[r2SCAN+rVV10] Sr2BiF (Cmce): CBM effective mass = 0.17 mₑ
[HSE06+D3] Er2SeS2 (Immm): density ρ = 6.24 g/cm^3, decomposition energy (negative if stable) = 60 meV atom⁻¹
[PBEsol] ordered Hf0.5Ti0.5TaSi4 (P2): electronic DOS in a window of about ±0.4 eV centered on the Fermi energy = 0.272 states/eV per atom
[r2SCAN with HSE06 band edges] Ba3Hf2O7 (I4/mmm), nitrogen incorporated on the oxygen sublattice, 8g site at (0, 0.5, 0.1), under growth conditions most favorable to the defect (remark: further charges may be stable): formation energy in the 0 charge state with the Fermi level at the valence band maximum = 1.72 eV, formation energy in the -1 charge state with the Fermi level at the valence band maximum = 3.79 eV
[r2SCAN] Sc10Ge6C (P-31m): mean Bader basin volume V_Bader of Sc = 12.1 Å^3, mean Bader basin volume V_Bader of Ge = 30.7 Å^3, mean Bader basin volume V_Bader of C = 19.2 Å^3
[r2SCAN+rVV10] trigonal MgAl2C2(0001)/rhombohedral Sb2Te3(0001): ideal work of separation (W_sep) = 0.468 J m-2, minimum interfacial distance = 2.90 Å
[r2SCAN+rVV10] GaAl2Te3 (C2/m), evaluated at temperature T = 300 K: κL ∥ a (within one 100 nm grain) = 1.0 W m-1 K-1, lattice thermal conductivity along the b axis within a single 100 nm grain = 6.8 W m-1 K-1, phonon thermal conductivity in the c direction inside one 100 nm grain = 1.4 W m-1 K-1
[r2SCAN+SOC] Bi2Se2S (Immm) (remark: The undoped crystal's own electrons and holes change the coefficient by 10 μV/K or more up to 10¹⁹ per cm³ at 300 K, up to 10²⁰ at 600 K and up to 10²⁰ at 900 K, and the second set's often at heavier doping and lower temperature too. Those values, of which some even have their sign reversed, hang on the gap, and on giving electrons and holes the same relaxation time. r2SCAN usually makes a gap too narrow. HSE06 gives these bands a gap of 0.10 eV): Seebeck coefficient S of the undoped material at 300 K = -9 μV/K, Seebeck coefficient S of the undoped material at 600 K = -32 μV/K, Seebeck coefficient S of the undoped material at 900 K = -71 μV/K